| Compound | Symmetry | System | Method | Remark | Result | observed |
|---|---|---|---|---|---|---|
| monoclinic Al1 B2 Li1 O5 | No. 15 | - | r2SCAN | - | modulus of rigidity (G) 25.5 GPa; tensile modulus 67.2 GPa; negative ratio of transverse to axial strain 0.32; density 2.23 g/cm^3; incompressibility K 59.4 GPa; elastic anisotropy index Aᵁ 2.9 | density = 2.229 g/cm³ (X-ray density, powder XRD) |
| Sr2LaAu | Amm2 | - | r2SCAN | - | asymmetry parameter of the electric field gradient at La 0.62 | - |
| cubic P6 Pb2 Pd21 | No. 225 | interstitial hydrogen | OFR2 | in a cell of 29 atoms | E_bind (single H interstitial) -0.32 eV; ΔV_rel(H_i) 3.9 Å³ | - |
| trigonal Ir1 Ni7 Pt4 | No. 164 | - | r2SCAN | - | ω_p 5.46 eV; r.m.s. Fermi speed 4.53 ×10⁵ m/s; ρ_0λ product 8.26 ×10⁻¹⁶ Ω m²; smallest principal plasma frequency 2.09 eV; ω_p,max 6.53 eV; resistivity–mean free path product along the best axis 5.84 ×10⁻¹⁶ Ω m² | - |
| hexagonal Ni3 Sn1 | No. 194 | (101̄0) plane strained biaxially by +1.6%, remaining dimensions unchanged | r2SCAN | without LO-TO splitting | highest phonon wavenumber at q = 0 (without LO–TO splitting) 249 cm-1 | - |
| Na3Mn(CO3)(PO4) | P21/m | - | r2SCAN+U and HSE06 | - | static ε_r 7.0 | - |
| tetragonal Co1 Ni1 Pb2 Zr2 | No. 115 | - | HSE06 | - | theoretical band-gap energy 0.00 eV | - |
| monoclinic As2 Au2 Cs3 Na1 | No. 6 | - | r2SCAN+rVV10 shifted to the HSE06 gap | - | theoretical optical absorption onset relative to E_g 0.13 eV; energy at which direct absorption first reaches 10 per micrometre 2.07 eV; α at 589 nm (direct transitions only) 12 per μm; photovoltaic efficiency limit of a 0.5 μm film from direct optical transitions 29.0 % | - |
| tetragonal Ge2 Pd2 Y1 | No. 139 | - | r2SCAN | - | superconducting energy gap 0.14 meV; relative width of the superconducting gap distribution 52 %; London penetration depth λ_L 44 nm; coherence length 650 nm; Sommerfeld constant γ including the electron-phonon factor (1 + λ) 8.0 mJ/(K² mol of formula units); density of states at the Fermi level for both spins 0.45 per eV per atom | - |
| monoclinic Ir3 Ru3 V2 | No. 6 | - | r2SCAN | - | formation energy from the elements -0.37 eV per atom | - |
| GdY3Ag4 | P4/mmm | - | r2SCAN | - | per-atom electron population of the occupied Gd(5d) states 2.2; band center ε_5d − E_F of occupied Gd states -1.91 eV; per-atom electron population of the occupied Gd(4f) states 7.0; band center ε_4f − E_F of occupied Gd states -5.90 eV; per-atom electron population of the occupied Y(4d) states 2.1; band center ε_4d − E_F of occupied Y states -1.90 eV | - |
| rhombohedral Al2 O18 Se6 Sr3 | No. 167 | - | r2SCAN+SOC | - | valence-band spin splitting 0.00 meV; valence-band linear Rashba/Dresselhaus spin-splitting coefficient 0.00 eV Å; conduction band spin-splitting energy 0.00 meV; k-linear conduction-band spin-splitting coefficient 0.00 eV Å | - |
| tetragonal Na1 P1 Zn1 | No. 129 | - | HSE06 | - | theoretical smallest valence-to-conduction band separation at the same k-point 1.77 eV; theoretical band gap with SOC 1.76 eV | - |
| monoclinic Br1 Cl2 H1 K4 | No. 10 | - | r2SCAN+rVV10 | - | m_h* along b 2.5 mₑ; hole mass 7° off the c-axis 45 mₑ | - |
| IrRu | R-3m | - | PBEsol+DMFT | - | largest long-lived d-shell local moment in the paramagnetic state 0.115 Bohr magnetons; highest instantaneous on-site magnetic moment of the d electrons 1.587 Bohr magnetons; m*/m_band 1.128 | - |
| Cs2UBr6 | Fm-3m | - | r2SCAN+U | - | average Bader volume of Cs 41.1 Å³; average Bader volume of U 19.9 Å³; average Bader volume of Br 41.6 Å³ | - |